DFT results

PET-MAD-S 1.6 (machine-learned potential) predicts that Ge2N2O [Cmc21] has a cell volume V (Z = 4) of 275.0 Å³ and a volume per atom of 13.75 Å³.
MACE-MPA-0 (machine-learned potential) predicts that Pb2TeS [P4/mmm] has a cell volume V of 127.0 Å³ and a number of formula units Z of 1.
PET-OMat-S (machine-learned potential) predicts that Mo₂Ir₃Co₃ [Pm] has a cell volume V of 105.8 Å³ and a number of formula units Z of 1.
DFT (PBEsol) predicts that Mg2V2O7 [P-1] has a cell volume V (22 atoms) of 265.9 Å³.